First-principles data

Within HSE06, TlMo$_{2}$F$_{7}$ (Fm-3m) is found to have a volume of the conventional unit cell of 561.2 Å³ and a number of formula units Z of 4. Within r²SCAN+rVV10+SOC, Hg$_{2}$GeSiSb$_{4}$ (I-4) is found to have a volume of the unit cell of 483.7 Å³ and a number of formula units Z of 2. Within GGA-PBEsol, LuNiGa$_{5}$ (P4/mmm) is found to have a volume of the conventional unit cell (Z = 1) of 114.4 Å³. NbNiCuIn (F-43m) was studied in HSEsol, where its unit cell volume equals 231.0 Å³ and its number of formula units Z equals 4. Within r²SCAN, Sc$_{2}$In$_{3}$ (P4/m) is found to have a conventional cell volume (10 atoms) of 225.9 Å³ and a volume per atom of 22.59 Å³. TaAu4 (I4/mmm) was studied in SCAN+rVV10, where its unit cell volume (10 atoms) equals 169.0 Å³. MgCuInTeS$_{2}$ (Cm) was studied in HISS, where its conventional cell volume equals 294.9 Å³ and its number of atoms in the cell equals 12. Within r²SCAN, TaMo2Te4 (P-1) is found to have a conventional cell volume (Z = 2) of 374.6 Å³ and a volume per atom of 26.76 Å³. HfZrSi$_{2}$O$_{8}$ (C2/m) was studied in PBE+D3(BJ), where its unit cell volume equals 301.1 Å³, its number of formula units Z equals 2 and its volume per atom equals 12.55 Å³. Hf$_{4}$Zr$_{8}$C$_{8}$S$_{5}$ (R3m) was studied in r²SCAN, where its volume of the unit cell (hexagonal axes) equals 1136 Å³, its number of formula units Z equals 3 and its volume per atom equals 15.15 Å³. YNi$_{5}$ (P6/mmm) was studied in GGA-PBE, where its cell volume (Z = 1) equals 82.51 Å³ and its volume per atom equals 13.75 Å³. AgMnF₆ (P1̄, No. 2) was studied in HSE06, where its cell volume (8 atoms) equals 109.0 Å³ and its volume per atom equals 13.62 Å³. Within GGA-PBEsol, TaNb$_{2}$ (Cmmm) is found to have a volume of the conventional unit cell of 210.9 Å³ and a number of formula units Z of 4. β-iron disilicide was studied in r²SCAN+rVV10, where its volume of the conventional unit cell (Z = 16) equals 582.7 Å³. Within GGA-PBE, Dy$_{8}$Fe$_{2}$Rh$_{3}$B$_{12}$ (C2/m) is found to have a cell volume of 708.5 Å³, a number of formula units Z of 2 and a volume per atom of 14.17 Å³. Y$_{6}$AlGaC$_{2}$ (Fm-3m) was studied in HSE06, where its volume of the conventional unit cell equals 922.2 Å³ and its number of formula units Z equals 4. FeGe$_{2}$ (iron digermanide) (I4/mcm) was studied in B3LYP, where its volume of the unit cell equals 187.7 Å³ and its number of atoms in the cell equals 12. Within r²SCAN+rVV10, PdGeAs$_{2}$ (Pbcn) is found to have a unit cell volume of 601.9 Å³ and a number of atoms in the cell of 32. Within GFN1-xTB (tight binding), CuAu-ordered Ga$_{2}$PAs (P-4m2) is found to have a unit cell volume of 92.71 Å³ and a number of formula units Z of 1. C15 lanthanum dialuminide was studied in AM05, where its volume of the unit cell equals 522.5 Å³ and its number of formula units Z equals 8. Nb$_{3}$V$_{8}$Mo (P3m1) was studied in r²SCAN, where its unit cell volume (Z = 1) equals 178.1 Å³. SrSb$_{4}$Te$_{6}$I$_{2}$ (C222$_{1}$) was studied in r²SCAN, where its conventional cell volume equals 2051 Å³ and its number of formula units Z equals 4. HfVCN (R3m) was studied in r²SCAN, where its unit cell volume (hexagonal axes, Z = 3) equals 124.9 Å³ and its volume per atom equals 10.40 Å³. Within MACE-MPA-0 (machine-learned potential), ordered Hf$_{0.25}$Zr$_{1.75}$N$_{2}$O (Imm2) is found to have a conventional cell volume (40 atoms) of 725.9 Å³ and a volume per atom of 18.15 Å³.